{"compound": "C3H14FGe2InN2O7", "space_group": "P-1", "method": "r²SCAN+rVV10", "elastic constant (C45) [GPa]": -0.7, "elastic constant (C46) [GPa]": -5.0, "elastic constant (C56) [GPa]": 3.1}
{"compound": "V2Ti2GaS8", "space_group": "Imm2", "method": "r2SCAN meta-GGA", "elastic constant (C11) [GPa]": 129, "elastic constant (C12) [GPa]": 32.9, "elastic constant (C13) [GPa]": 47.5, "elastic constant (C22) [GPa]": 139, "elastic constant (C23) [GPa]": 47.2, "elastic constant (C33) [GPa]": 113}
{"compound": "Pd4Cu3Ge2", "space_group": "C2/m", "method": "r2SCAN meta-GGA", "elastic constant (C11) [GPa]": 218, "elastic constant (C12) [GPa]": 161, "elastic constant (C13) [GPa]": 116, "elastic constant (C22) [GPa]": 236, "elastic constant (C23) [GPa]": 130, "elastic constant (C33) [GPa]": 225}
{"compound": "L21 GaNbCo2", "method": "r2SCAN meta-GGA", "elastic constant (C11) [GPa]": 293, "elastic constant (C12) [GPa]": 163, "elastic constant (C44) [GPa]": 132}
{"compound": "Nb3Ti3Si2", "space_group": "R32", "method": "r2SCAN meta-GGA", "elastic constant (C11) [GPa]": 241, "elastic constant (C12) [GPa]": 113, "elastic constant (C13) [GPa]": 127, "elastic constant (C33) [GPa]": 226, "elastic constant (C44) [GPa]": 77.2, "elastic constant (C14) [GPa]": 9.8}
{"compound": "Ni2FeAsO6", "space_group": "R3", "method": "r²SCAN+U", "elastic constant (C11) [GPa]": 360, "elastic constant (C12) [GPa]": 154, "elastic constant (C13) [GPa]": 129, "elastic constant (C33) [GPa]": 321, "elastic constant (C44) [GPa]": 91.9, "elastic constant (C14) [GPa]": 9.3}
{"compound": "CrAgF6", "space_group": "P-1", "method": "r²SCAN+U", "elastic constant (C11) [GPa]": 64.5, "elastic constant (C12) [GPa]": 9.8, "elastic constant (C13) [GPa]": 29.5, "elastic constant (C22) [GPa]": 41.5, "elastic constant (C23) [GPa]": 22.0, "elastic constant (C33) [GPa]": 68.6}
{"compound": "CaAg2C2O6", "space_group": "R-3", "method": "r2SCAN meta-GGA", "remark": "elastically unstable", "elastic constant (C11) [GPa]": 124, "elastic constant (C12) [GPa]": 83.4, "elastic constant (C13) [GPa]": 59.4, "elastic constant (C33) [GPa]": 72.9, "elastic constant (C44) [GPa]": -12.6, "elastic constant (C14) [GPa]": 2.6}
{"compound": "double perovskite IrPr2NaO6", "method": "r2SCAN meta-GGA", "elastic constant (C44) [GPa]": 68.4, "elastic constant (C55) [GPa]": 46.6, "elastic constant (C66) [GPa]": 69.3, "elastic constant (C15) [GPa]": 5.4, "elastic constant (C25) [GPa]": -7.7, "elastic constant (C35) [GPa]": 8.1}
{"compound": "rubidium triiodide (RbI3)", "space_group": "Pnma", "method": "r²SCAN+rVV10", "elastic constant (C11) [GPa]": 20.3, "elastic constant (C12) [GPa]": 6.7, "elastic constant (C13) [GPa]": 11.1, "elastic constant (C22) [GPa]": 18.6, "elastic constant (C23) [GPa]": 7.5, "elastic constant (C33) [GPa]": 16.5}
{"compound": "CrFeMg14O16", "space_group": "Pmmm", "method": "r²SCAN+U", "elastic constant (C11) [GPa]": 300, "elastic constant (C12) [GPa]": 107, "elastic constant (C13) [GPa]": 115, "elastic constant (C22) [GPa]": 317, "elastic constant (C23) [GPa]": 88.6, "elastic constant (C33) [GPa]": 269}
{"compound": "ScK2P2S7", "space_group": "P-1", "method": "r²SCAN+rVV10", "elastic constant (C45) [GPa]": 0.0, "elastic constant (C46) [GPa]": -1.1, "elastic constant (C56) [GPa]": 2.4}
{"compound": "Sr2ZnGa2", "space_group": "C2/m", "method": "r2SCAN meta-GGA", "elastic constant (C46) [GPa]": -2.7}
{"compound": "GaFe8Zn3O16", "space_group": "Pm", "method": "r²SCAN+U", "elastic constant (C11) [GPa]": 280, "elastic constant (C12) [GPa]": 114, "elastic constant (C13) [GPa]": 150, "elastic constant (C22) [GPa]": 299, "elastic constant (C23) [GPa]": 148, "elastic constant (C33) [GPa]": 263}
{"compound": "MgGeF4", "space_group": "C2", "method": "r²SCAN+rVV10", "elastic constant (C46) [GPa]": -8.1}
{"compound": "Ca3Al2N4", "space_group": "C2/c", "method": "r2SCAN meta-GGA", "elastic constant (C44) [GPa]": 93.2, "elastic constant (C55) [GPa]": 83.0, "elastic constant (C66) [GPa]": 83.1, "elastic constant (C15) [GPa]": -22.1, "elastic constant (C25) [GPa]": 22.2, "elastic constant (C35) [GPa]": 14.7}
{"compound": "potassium fluoroselenite (KSeO2F)", "space_group": "P21/m", "method": "r2SCAN meta-GGA", "elastic constant (C46) [GPa]": -2.6}
{"compound": "Ni5S8", "space_group": "F-43m", "method": "r2SCAN meta-GGA", "elastic constant (C11) [GPa]": 136, "elastic constant (C12) [GPa]": 64.7, "elastic constant (C44) [GPa]": 39.4}
{"compound": "GaCuTeS", "space_group": "Cc", "method": "r2SCAN meta-GGA", "elastic constant (C44) [GPa]": 46.0, "elastic constant (C55) [GPa]": 46.3, "elastic constant (C66) [GPa]": 22.0, "elastic constant (C15) [GPa]": -1.6, "elastic constant (C25) [GPa]": 1.8, "elastic constant (C35) [GPa]": -0.3}
{"compound": "Ir6RhFe2", "space_group": "P-1", "method": "r2SCAN meta-GGA", "elastic constant (C24) [GPa]": 8.0, "elastic constant (C25) [GPa]": -10.0, "elastic constant (C26) [GPa]": -2.0, "elastic constant (C34) [GPa]": 8.7, "elastic constant (C35) [GPa]": -1.9, "elastic constant (C36) [GPa]": -5.6}
{"compound": "C18H20CoN4O6", "space_group": "P-1", "method": "r²SCAN+rVV10", "elastic constant (C45) [GPa]": -2.2, "elastic constant (C46) [GPa]": -1.0, "elastic constant (C56) [GPa]": 2.6}
{"compound": "Bi4In3Ca", "space_group": "C2/m", "method": "r²SCAN+rVV10", "elastic constant (C44) [GPa]": 20.3, "elastic constant (C55) [GPa]": 12.1, "elastic constant (C66) [GPa]": 17.5, "elastic constant (C15) [GPa]": -6.4, "elastic constant (C25) [GPa]": -0.5, "elastic constant (C35) [GPa]": 1.4}
{"compound": "Li2CdGeS4", "space_group": "Pmn21", "method": "r2SCAN meta-GGA", "elastic constant (C44) [GPa]": 15.3, "elastic constant (C55) [GPa]": 16.4, "elastic constant (C66) [GPa]": 15.4}
{"compound": "ZnAgIrLa2", "space_group": "P21/m", "method": "r2SCAN meta-GGA", "elastic constant (C11) [GPa]": 57.8, "elastic constant (C12) [GPa]": 49.6, "elastic constant (C13) [GPa]": 45.0, "elastic constant (C22) [GPa]": 94.7, "elastic constant (C23) [GPa]": 46.6, "elastic constant (C33) [GPa]": 65.8}